First-principles data

With r2SCAN meta-GGA, we obtain for Y3ScO6 [R-3] a work of adhesion at the interface with Ag(001) calculated with the r2SCAN functional of 0.55 J/m² and a ratio of work of adhesion to work of cohesion for the interface with Ag(001) (DFT-r2SCAN) of 0.28.